DFT-PBEsol predicts that rhombohedral BiGaMg2O6 (space group R3) (ε_biax = -4.5% in the (10-10) plane) has an energy relative to the unstrained cell of 40.46 meV/atom and a mean in-plane stress, positive in tension of -13.47 GPa. MACE-MPA-0 (machine-learned potential) gives monoclinic ThLi2Rb2O4 (space group C2/m) (ε_biax = +1.5% in the (010) plane) an energy relative to the unstrained cell of 2.621 meV/atom and a mean in-plane stress, positive in tension of 1.602 GPa. MACE-MPA-0 (machine-learned potential) gives cubic MgBa2SeO6 (space group Fm-3m) (ε_biax = +1.2% in the (001) plane) an energy relative to the unstrained cell of 1.870 meV/atom and a mean in-plane stress, positive in tension of 1.853 GPa. SevenNet-l3i5+D3(BJ) (machine-learned potential) predicts that monoclinic CaClI (space group C2/m) (uniaxial strain ε = +3% along [001]) has an energy relative to the unstrained cell of 2.502 meV/atom and a uniaxial stress, positive in tension of 0.793 GPa. PET-OMat-S (machine-learned potential) gives rhombohedral LaAlO3 (space group R-3c) (+1.2% uniaxial strain along [1-100]) an energy relative to the unstrained cell of 1.106 meV/atom and a uniaxial stress, positive in tension of 3.196 GPa. r2SCAN+D3(BJ)-ATM predicts that rhombohedral ordered HgSe0.8Te0.2 (space group R3m) (uniaxial strain ε = +2.4% along [0001]) has an energy relative to the unstrained cell of 2.990 meV/atom and a uniaxial stress, positive in tension of 1.343 GPa. DFT (LDA) gives trigonal ordered Sc0.5Ga0.5N (space group P3m1) (uniaxial strain ε = -1.5% along [1-100]) an energy relative to the unstrained cell of 1.577 meV/atom and a uniaxial stress, positive in tension of -2.736 GPa. PET-MAD-S 1.6 (machine-learned potential) predicts that Zr4Co3NiSi4 (space group Pm) (+0.75% shear strain between [010] and [001]) has an energy relative to the unstrained cell of 0.259 meV/atom and a shear stress of 0.769 GPa. DFT-PBEsol gives rhombohedral calcium stannate (CaSnO3) (space group R-3) (ε_biax = -4.5% in the (0001) plane) (remark: doubtful: two programs disagree under PBEsol) an energy relative to the unstrained cell of 52.62 meV/atom. PET-MAD-S 1.6 (machine-learned potential) predicts that Al4GaN4As (space group I-4m2) (+3% uniaxial strain along [001]) has an energy relative to the unstrained cell of 5.280 meV/atom and a uniaxial stress, positive in tension of 4.593 GPa. PET-OMAD-S (machine-learned potential) predicts that rhombohedral Al10MgO16 (space group R3m) (ε = +1.6% along [1-100], all other strain components zero) has an energy relative to the unstrained cell of 2.823 meV/atom and a uniaxial stress, positive in tension of 5.853 GPa. PET-OMAD-S (machine-learned potential) gives cubic niobium carbide (ε_biax = +2% in the (110) plane) an energy relative to the unstrained cell of 12.31 meV/atom and a mean in-plane stress, positive in tension of 9.001 GPa. r2SCAN+D3(BJ) gives triclinic AuAgBr2Cl2 (space group P-1) ((001) biaxial strain, ε∥ = -4.5%, ε⊥ = 0) an energy relative to the unstrained cell of 16.09 meV/atom and a mean in-plane stress, positive in tension of -2.600 GPa. r2SCAN+D3(BJ) gives tetragonal CdBeSe2 (space group P-4m2) (ε_biax = +1% in the (001) plane) an energy relative to the unstrained cell of 1.046 meV/atom and a mean in-plane stress, positive in tension of 0.782 GPa. DFT-HSE06 predicts that tetragonal ZnRhV (space group P4/nmm) (ε_biax = -1% in the (001) plane) has an energy relative to the unstrained cell of 2.689 meV/atom and a mean in-plane stress, positive in tension of -3.203 GPa. DFT-PBEsol gives Ga2Te5 (space group I4/m) (+1.12% shear strain between [001] and [100]) an energy relative to the unstrained cell of 0.208 meV/atom and a shear stress of 0.202 GPa. DFT-r2SCAN gives orthorhombic ordered Cd0.2Hg0.8Se0.6Te0.4 (space group Imm2) (ε_biax = -0.8% in the (001) plane) an energy relative to the unstrained cell of 0.487 meV/atom and a mean in-plane stress, positive in tension of -0.310 GPa. HISS gives trigonal PbSi2CGe2 (space group P3m1) (ε_biax = +1% in the (11-20) plane) an energy relative to the unstrained cell of 2.729 meV/atom and a mean in-plane stress, positive in tension of 2.168 GPa. rev-vdW-DF2 predicts that WMoS4 (space group P-6m2) (-2% uniaxial strain along [11-20]) has an energy relative to the unstrained cell of 5.215 meV/atom and a uniaxial stress, positive in tension of -4.732 GPa. PET-OMat-S (machine-learned potential) gives cubic GaAuHf (space group F-43m) (ε_biax = +3% in the (001) plane) an energy relative to the unstrained cell of 17.08 meV/atom and a mean in-plane stress, positive in tension of 4.423 GPa. DFT-HSE06 gives monoclinic lead dioxide (PbO2) (space group C2/m) (uniaxial strain ε = +2% along [010]) an energy relative to the unstrained cell of 3.090 meV/atom and a uniaxial stress, positive in tension of 3.284 GPa. LAK gives trigonal Hg5MgSeTe5 (space group P3m1) (ε = -2.25% along [1-100], all other strain components zero) an energy relative to the unstrained cell of 3.247 meV/atom and a uniaxial stress, positive in tension of -1.332 GPa. PET-MAD-S 1.6+D3(BJ) (machine-learned potential) predicts that two-layer pseudowollastonite (calcium metasilicate) (ε = +2.4% along [001], all other strain components zero) has an energy relative to the unstrained cell of 3.845 meV/atom and a uniaxial stress, positive in tension of 3.897 GPa. DFT-PBEsol predicts that PtO2 (space group Pa-3) (-1.2% biaxial strain in the (111) plane) has an energy relative to the unstrained cell of 5.229 meV/atom and a mean in-plane stress, positive in tension of -6.798 GPa. PET-OMAD-S+D3(BJ) (machine-learned potential) gives HgI (space group I4/mmm) (-3% biaxial strain in the (001) plane) (remark: doubtful: it relaxed to a cell whose proportions differ from the given one's by over 8%) an energy relative to the unstrained cell of 8.122 meV/atom and a mean in-plane stress, positive in tension of -1.428 GPa. DFT (LDA) gives orthorhombic Co2Ca2BSi (space group Immm) (ε_biax = -2% in the (100) plane) (remark: doubtful) an energy relative to the unstrained cell of 6.548 meV/atom. PET-MAD-S 1.6 (machine-learned potential) predicts that tetragonal IrCo3Nb4 (space group I4/mmm) (ε = -4.5% along [110], all other strain components zero) has an energy relative to the unstrained cell of 21.91 meV/atom and a uniaxial stress, positive in tension of -11.21 GPa. DFT-r2SCAN gives hexagonal perovskite Ta4Ba5O15 (ε_biax = +1% in the (0001) plane) an energy relative to the unstrained cell of 2.506 meV/atom and a mean in-plane stress, positive in tension of 2.731 GPa. vdW-DF gives tetragonal Ga2CuLiSe4 (space group I-4) (ε = +1.5% along [110], all other strain components zero) an energy relative to the unstrained cell of 1.208 meV/atom and a uniaxial stress, positive in tension of 1.046 GPa. DFT-r2SCAN predicts that tetragonal AgLiB2S4 (space group I-4) (applied [110]–[001] shear of +2.25%) has an energy relative to the unstrained cell of 1.111 meV/atom and a shear stress of 1.094 GPa. DFT-r2SCAN predicts that orthorhombic Sn3Si2Ge (space group Imm2) (ε_biax = -0.5% in the (001) plane) has an energy relative to the unstrained cell of 0.469 meV/atom and a mean in-plane stress, positive in tension of -0.550 GPa. SevenNet-0 (machine-learned potential) gives trigonal Sc2LuLa3O9 (space group P3m1) (ε_biax = -1% in the (0001) plane) an energy relative to the unstrained cell of 1.986 meV/atom and a mean in-plane stress, positive in tension of -2.273 GPa.